First-principles data

formula  space group  method  result
orthorhombic perovskite terbium orthoferrite  -  r2SCAN+U  average vibrational frequency of the terbium atoms 132 cm^-1; average vibrational frequency of the iron atoms 260 cm^-1; average vibrational frequency of the oxygen atoms 417 cm^-1
tetragonal FeMoO6Ta  P4_2nm, tetragonal  r2SCAN+U  average vibrational frequency of the iron atoms 201 cm^-1; average vibrational frequency of the tantalum atoms 154 cm^-1; average vibrational frequency of the molybdenum atoms 247 cm^-1; average vibrational frequency of the oxygen atoms 440 cm^-1
hexagonal cerous phosphate  -  r2SCAN+U  average vibrational frequency of the cerium atoms 136 cm^-1; average vibrational frequency of the phosphorus atoms 644 cm^-1; average vibrational frequency of the oxygen atoms 488 cm^-1
YScF6  Fm-3m  r²SCAN  average vibrational frequency of the yttrium atoms 204 cm^-1; average vibrational frequency of the scandium atoms 322 cm^-1; average vibrational frequency of the fluorine atoms 249 cm^-1
monoclinic AsFeTe  P2_1/c, monoclinic  r²SCAN  average vibrational frequency of the iron atoms 266 cm^-1; average vibrational frequency of the arsenic atoms 199 cm^-1; average vibrational frequency of the tellurium atoms 148 cm^-1
LiTl2CuSe4  I-4  r2SCAN+rVV10  average vibrational frequency of the lithium atoms 338 cm^-1; average vibrational frequency of the thallium atoms 76 cm^-1; average vibrational frequency of the copper atoms 122 cm^-1; average vibrational frequency of the selenium atoms 139 cm^-1
niobium tin carbide MAX phase  -  r²SCAN  average vibrational frequency of the niobium atoms 189 cm^-1; average vibrational frequency of the tin atoms 127 cm^-1; average vibrational frequency of the carbon atoms 550 cm^-1
orthorhombic CuSSe2SrY  Cmcm, orthorhombic  r²SCAN  average vibrational frequency of the strontium atoms 100 cm^-1; average vibrational frequency of the yttrium atoms 147 cm^-1; average vibrational frequency of the copper atoms 112 cm^-1; average vibrational frequency of the selenium atoms 139 cm^-1; average vibrational frequency of the sulfur atoms 239 cm^-1
monoclinic Na5O6Re  C2/m, monoclinic  r²SCAN  average vibrational frequency of the sodium atoms 220 cm^-1; average vibrational frequency of the rhenium atoms 195 cm^-1; average vibrational frequency of the oxygen atoms 441 cm^-1
orthorhombic O4SeSiTb2  Pbcm, orthorhombic  r²SCAN  average vibrational frequency of the terbium atoms 126 cm^-1; average vibrational frequency of the silicon atoms 589 cm^-1; average vibrational frequency of the oxygen atoms 490 cm^-1; average vibrational frequency of the selenium atoms 138 cm^-1
BaTiF5  C2/c  r2SCAN+U  average vibrational frequency of the barium atoms 105 cm^-1; average vibrational frequency of the titanium atoms 313 cm^-1; average vibrational frequency of the fluorine atoms 249 cm^-1